TiTa4W3 (space group R3m) was studied in r²SCAN, where its total spin moment equals 0.00 μB per formula unit.
NaCoCrF6 (space group Pc) was studied in PBE, where its magnetic moment equals 0.00 μB/formula unit.
Within r²SCAN+rVV10, MoFeCoPb (space group F-43m) (remark: another spin order may be lower) is found to have a total spin moment per formula unit of 3.02 μB.
Within SOGGA, CoPd2Ni4 (space group R3m) (remark: another spin order may be lower) is found to have a total spin moment of 4.91 μB/formula unit.